First-principles data

Q: What does r2SCAN, harmonic, at constant volume give for AlCu2Ca (space group P63/mmc) (element: Al)?
A: The lattice specific heat at 298 K in the harmonic approximation (r2SCAN) is 93.2 J/(mol K).

Q: What does DFT (r2SCAN) give for BiPd9La2 (space group P4/mmm)?
A: The distance to the convex hull is 35 meV atom⁻¹, the atomization energy per atom is 4.53 eV per atom, the D(EF) is 0.25 per eV per atom, the bare Sommerfeld coefficient is 7.1 mJ/(mol K²), the ρ_calc is 11.04 g cm⁻³ and the formation energy E_f calculated with spin–orbit coupling (SOC) is -0.592 eV per atom.

Task: estimate the DFT (r2SCAN) result for NbLaCa2O6 (space group R3).
Answer: constant-volume heat capacity (Cv, 50 K) 31 J/(mol K), constant-volume heat capacity (Cv, 100 K) 86 J/(mol K), constant-volume heat capacity (Cv, 200 K) 165 J/(mol K), constant-volume heat capacity (Cv, 298 K) 202 J/(mol K), constant-volume heat capacity (Cv, 600 K) 235 J/(mol K) and constant-volume heat capacity (Cv, 1000 K) 244 J/(mol K)

Task: estimate the DFT (r2SCAN) result for Pd2ScCa (space group P4/mmm).
Answer: distance to the convex hull 0.0 meV atom⁻¹, atomization energy per atom 4.39 eV per atom, D(EF) 0.53 per eV per atom, bare Sommerfeld coefficient 4.96 mJ/(mol K²) and ρ_calc 6.27 g cm⁻³

Task: estimate the DFT (r2SCAN) result for Ta7P16O56 (space group P-1).
Answer: distance to the convex hull 43 meV atom⁻¹, atomization energy per atom 5.89 eV per atom, D(EF) 0.09 per eV per atom, bare Sommerfeld coefficient 17.4 mJ/(mol K²), ρ_calc 4.02 g cm⁻³ and formation energy E_f calculated with spin–orbit coupling (SOC) -2.489 eV per atom

Task: estimate the PBEsol+DMFT result for infinite-layer CuSrO2 (space group P4/mmm).
Answer: linear specific heat coefficient γ 2.808 mJ/(mol K²)

Q: What does PBEsol+DMFT at 600 K with a fixed double counting give for RbFe4Sb12 (space group Im-3) (double counting: fixed, bands: pbesol, kelvin: 600)?
A: The magnetic-ion PDOS normalized to the total DOS at the poorer DMFT gap edge (0 when the gap is absent or determined by a wide band) is 0.00 % and the electronic heat capacity coefficient by DMFT is 138 mJ/(mol K²).

Q: What does DFT (r2SCAN) give for CoMn2Ti2S8 (space group C2/m)?
A: The constant-volume heat capacity (Cv, 50 K) is 57 J/(mol K), the constant-volume heat capacity (Cv, 100 K) is 160 J/(mol K), the constant-volume heat capacity (Cv, 200 K) is 261 J/(mol K), the constant-volume heat capacity (Cv, 298 K) is 292 J/(mol K), the constant-volume heat capacity (Cv, 600 K) is 316 J/(mol K) and the constant-volume heat capacity (Cv, 1000 K) is 321 J/(mol K).

Task: estimate the DFT (r2SCAN) result for ε-FeSi-type NiSi.
Answer: lowest zone-centre optic mode frequency (negative when imaginary) 119.9 cm^-1, mean coefficient of linear thermal expansion at T = 300 K 12.36 ppm/K, Grüneisen constant γ at 300 K 2.249, Cp (300 K) 45.86 J/(mol K) and entropy at 298.15 K 51.14 J/(mol K)
As measured, NiSi (Pnma) has a linear thermal expansion coefficient of 12 10⁻⁶/K (approximate average for polycrystalline thin film), a heat capacity of 10.9 cal/(mol K) (293 K) and a standard entropy of 44.4 J/(mol K) (298 K).

Task: estimate the DFT (r2SCAN) result for Na4VO4(OH) (space group Pnma).
Answer: constant-volume heat capacity (Cv, 50 K) 42 J/(mol K), constant-volume heat capacity (Cv, 100 K) 108 J/(mol K), constant-volume heat capacity (Cv, 200 K) 179 J/(mol K), constant-volume heat capacity (Cv, 298 K) 211 J/(mol K), constant-volume heat capacity (Cv, 600 K) 248 J/(mol K) and constant-volume heat capacity (Cv, 1000 K) 260 J/(mol K)

Task: estimate the DFT (r2SCAN) result for NbBaSbO6 (space group P-31c).
Answer: S_vib at 50 K 23.4 J/(mol K), S_vib at 100 K 62.1 J/(mol K), S_vib at 200 K 135.0 J/(mol K), S_vib at 298 K 197.1 J/(mol K), S_vib at 600 K 331.2 J/(mol K) and S_vib at 1000 K 440.1 J/(mol K)

Q: What does DFT (r2SCAN) give for Zr8Sc3 (space group C2/m)?
A: The distance to the convex hull is 77 meV atom⁻¹, the atomization energy per atom is 5.18 eV per atom, the D(EF) is 1.51 per eV per atom, the bare Sommerfeld coefficient is 39.0 mJ/(mol K²) and the ρ_calc is 5.56 g cm⁻³.

Q: What does PBEsol+DMFT give for a (1 1 0) slab of GaMn2W (space group P4/mmm) (slab thickness = 8.4 Å)?
A: The linear specific heat coefficient γ is 43.24 mJ/(mol K²).

Q: What does DFT (r2SCAN) give for CuPtPd3 (space group P21/m)?
A: The distance to the convex hull is 53 meV atom⁻¹, the atomization energy per atom is 4.40 eV per atom, the D(EF) is 1.06 per eV per atom, the bare Sommerfeld coefficient is 12.50 mJ/(mol K²), the ρ_calc is 13.27 g cm⁻³ and the formation energy E_f calculated with spin–orbit coupling (SOC) is -0.031 eV per atom.

Task: estimate the DFT (r2SCAN) result for a-FeSiB (atomic ratio Fe:Si:B = 66:10:24) (remark: a learned potential made the glass).
Answer: vibrational entropy S_vib at 300 K 2.73 k_B per atom and energy of zero-point motion 54.2 meV atom⁻¹

Q: What does PBEsol+DMFT give for a (110) slab of Co5Ir4 (approximately 11 Å thick, {100} in cubic notation, with nickel replacing the outermost cobalt)?
A: The linear specific heat coefficient γ is 66.105 mJ/(mol K²).